Calculated properties

r2SCAN+rVV10 gives PbSb<sub>2</sub> (P4/nmm) a width of the hyperbolic range of photon energy of 0.00 eV, a chroma C* of 1, a lightness L* of 95, a redness a* of 0.00, a yellowness b* of 1 and a least plasma energy over polarisations of 5.64 eV.
r2SCAN meta-GGA gives amorphous Fe44Co30B21C5 (remark: a learned potential made the glass) a density of 7.583 g/cm³, a mean coordination of 11.815, a mean bond length of 2.413 Å and a formation energy of 0.044 eV/atom.
r2SCAN meta-GGA gives PbPd(IO<sub>3</sub>)<sub>4</sub> (P1) a calculated band gap of 2.30 eV.
r2SCAN meta-GGA predicts that TlAlV<sub>2</sub>O<sub>8</sub> (C2/m) has an elastic constant (C46) of -1.0 GPa.
r2SCAN+rVV10 with HSE06 band edges predicts that F<sub>Se</sub> in Mg<sub>2</sub>HgZnSe<sub>4</sub> (I-42m) (under the most favorable growth conditions for the defect) (remark: further charges may be stable) has a formation energy with Fermi level in mid gap of 1.20 eV.
r2SCAN+rVV10 gives V2Mo2O11 (R-3m) (remark: has imaginary modes; without LO-TO splitting) a top optical phonon of 1028 cm⁻¹.
r2SCAN+rVV10 predicts that FePt(100) grown on Sr<sub>3</sub>BiN(110) has a shortest distance across of 2.97 Å and an interface dipole of 3.21 eV.
HSE06 hybrid DFT gives Cl1 Cu6 Dy1 O8 (Fm-3m) (remark: 4f levels left out) a calculated gap of one spin of 2.47 eV.
r2SCAN+rVV10 gives InGaP<sub>2</sub>S<sub>8</sub> (P222) an energy above hull of 80 meV/atom, a cohesive energy of 3.54 eV/atom and a density of 2.58 g/cm³.
r2SCAN+rVV10 gives La4GeSe2S (Imma) a colour CIELAB (L*) of 59, a colour CIELAB (a*) of 1, a colour CIELAB (b*) of 3 and a colour CIELAB (C*) of 3.
r2SCAN+rVV10 predicts that Hg2InSe (C2/m) has a permittivity at 633 nm (ε1) of 11 and a permittivity at 633 nm (ε2) of 18.
r2SCAN+rVV10 predicts that C18H16Br2N4 (P21/c) has a mean Bader basin volume (C) of 10.1 Å³, a mean Bader basin volume (H) of 6.3 Å³, a mean Bader basin volume (N) of 15.1 Å³ and a mean Bader basin volume (Br) of 34.5 Å³.
HSE06 hybrid DFT gives Cs3VS4 (Pnma) a calculated least direct gap of 2.88 eV and a calculated band gap with spin-orbit coupling of 2.87 eV.
r2SCAN meta-GGA gives LaNi<sub>2</sub>Cu<sub>2</sub> (I4/mmm) a colour CIELAB (L*) of 79, a colour CIELAB (a*) of 2, a colour CIELAB (b*) of -5 and a colour CIELAB (C*) of 5.
r2SCAN meta-GGA predicts that Sc<sub>4</sub>RhPd<sub>2</sub> (Cmmm) has a nearest neighbours (Sc–Pd) of 2.78 Å and a nearest neighbours (Sc–Rh) of 2.80 Å.
r2SCAN meta-GGA predicts that Al<sub>i</sub><sup>0</sup> in GaAl<sub>6</sub>PAs<sub>6</sub> (R3m) (42-atom simulation cell) has a calculated widest gap near the Fermi level of 0.296 eV and a calculated gap between filled and empty levels of 0.000 eV.
r2SCAN meta-GGA gives LaAg<sub>2</sub>Zn (C2/c) (remark: elastically unstable) an elastic constant (C46) of 32.4 GPa.
r2SCAN meta-GGA predicts that La<sub>3</sub>PtCu<sub>2</sub>In<sub>3</sub> (P-62m) has a permittivity at 633 nm (ε1) of 2.5 and a permittivity at 633 nm (ε2) of 22.
GGA-PBEsol predicts that In<sub>2</sub>Ga<sub>3</sub>AlP<sub>6</sub> (Pmm2) has a lowest optical phonon at the zone centre (negative if imaginary) of 56.69 cm⁻¹.
r2SCAN meta-GGA gives La<sub>2</sub>YRu<sub>3</sub>Si<sub>6</sub> (C2/m) an energy of formation of -0.78 eV per atom.
r2SCAN meta-GGA gives the MnFe<sub>3</sub>Al<sub>4</sub>(001) surface (P4/mmm) a surface energy of 2.32 J/m².
r2SCAN and r2SCAN+rVV10 gives AuBrF<sub>6</sub> (P2<sub>1</sub>) (remark: signs depend on the cell's orientation) an ions' part of the Pockels coefficient (r12) of 0.77 pm/V, an ions' part of the Pockels coefficient (r32) of 0.19 pm/V, an ions' part of the Pockels coefficient (r43) of 0.05 pm/V, an ions' part of the Pockels coefficient (r63) of 0.00 pm/V, an ions' part of the Pockels coefficient (r61) of -1.68 pm/V and an ions' part of the Pockels coefficient (r22) of -1.51 pm/V.
isotropic Eliashberg theory in r2SCAN predicts that ScZrC2 (R-3m) (spin-orbit: if heavy) has a superconducting temperature by isotropic Eliashberg theory of 1.8 K.
HSE06 hybrid DFT gives CdHgSTe (R3m) (-1.2% isotropic strain within the (10-10) plane) a volume of 29.9 Å³ per atom.